Calculated properties

crystal & symmetry & system & functional & remark & result \\
\hline
Co$_{3}$(C$_{2}$O$_{4}$)(SeO$_{3}$)$_{2}$ & C2/m & - & r²SCAN+U & - & maximum atomic magnetic moment μ$_{max}$ 2.62 μ_B; saturation magnetisation μ_0M_s 0.00 T; energy by which FM order is favored over the best competing order -11 meV per magnetic atom \\
LaMg$_{6}$Si$_{2}$ & P4/mmm & - & r²SCAN & - & modulus of rigidity 38.0 GPa; elastic modulus 92.4 GPa; ν 0.22; crystal density 2.86 g/cm3; hydrostatic bulk modulus 54.0 GPa; universal anisotropy 0.11 \\
Mn$_{2}$Pd$_{9}$As & P4/mmm & - & r²SCAN & - & manganese site moment 4.18 μ_B \\
Y$_{3}$ScO$_{6}$ & Ia-3 & - & diffusion Monte Carlo on cohesion (with LDA's fixed nodes, against r²SCAN) & - & cohesive energy correction ΔE$_{coh}$ from diffusion quantum Monte Carlo 0.01 eV per atom \\
Ba$_{2}$LaTaO$_{6}$ & C2/m & - & MS0 & - & ΔH$_{f}$ -3.30 eV per atom \\
TiRhSi & Pnma & (210) surface & RPBE & - & *CO adsorption energy ΔE from RPBE -1.464 eV \\
ZnTiNb2O8 & P2 & - & G0W0 with spin-orbit coupling & - & computed band-gap energy 4.33 eV \\
Mg3AgBi & P21/m & - & r²SCAN & - & elastic tensor component C$_{11}$ 65.9 GPa; elastic tensor component C$_{12}$ 24.2 GPa; elastic tensor component C$_{13}$ 36.1 GPa; elastic tensor component C$_{22}$ 80.5 GPa; elastic tensor component C$_{23}$ 31.8 GPa; elastic tensor component C$_{33}$ 74.9 GPa \\
β-La$_{2}$WO$_{6}$ & - & interstitial hydrogen (H$_{\mathrm{i}}$) & DD-RSH-CAM & further charges may be stable & trap level E$_{t}$ − E$_{v}$ (+/−) 4.39 eV; trap depth E$_{c}$ − E$_{t}$ (+/−) 1.40 eV \\
m-HfO$_{2}$ & - & missing hafnium atom paired with interstitial hydrogen (v$_{\mathrm{Hf}}$–H$_{\mathrm{i}}$) & HSE06 & the host may rearrange around v_Hf–H_i(+1); the host may rearrange around v_Hf–H_i(0) & trap level E$_{t}$ − E$_{v}$ (+/0) 1.13 eV; trap depth E$_{c}$ − E$_{t}$ (+/0) 4.56 eV \\
Cu$_{2}$MnGeTe$_{2}$S$_{2}$ & Fmm2 & - & HSE06 & - & computed band-gap energy 0.98 eV \\
Ca$_{4}$Sb$_{6}$O$_{19}$ & I23 & - & HSE06 & - & computed band-gap energy 4.22 eV \\
HfZrPt & P4/mmm & - & r²SCAN & - & interband contribution to ε$_{2}$ at 0.5 eV 35; interband contribution to ε$_{2}$ at 0.75 eV 34; interband contribution to ε$_{2}$ at 1 eV 35; interband contribution to ε$_{2}$ at 1.25 eV 29; interband contribution to ε$_{2}$ at 1.5 eV 25; interband contribution to ε$_{2}$ at 2 eV 31 \\
TiTaSi$_{2}$ & P2$_{1}$/m & (210) facet & r²SCAN & - & adsorption energy of intact N$_{2}$ (r²SCAN) -0.67 eV \\
Hg$_{2}$MoO$_{3}$(SeO$_{3}$) & Pbcm & - & r²SCAN & - & m*$_{DOS}$ (electrons) 1.6 m_e; conduction band effective density of states N$_{c}$ at 300 K 4.9e+19 cm^-3; energy offset of the second conduction band from the first 0.00 eV; m$_{h}$ 2.5 m_e; hole DOS mass m$_{dh}$ 4.4 m_e; 300 K effective density of valence-band states N$_{V}$ 2.3e+20 cm^-3 \\
Zr$_{2}$TaSnSe$_{8}$ & - & neutral tin antisite on the selenium site (SnSe) (site 7 of 8) in a sheet, 36 atoms/cell & HSE06 & - & electronic DOS in a window of about ±0.4 eV centered on the Fermi energy 0.103 states/eV per atom \\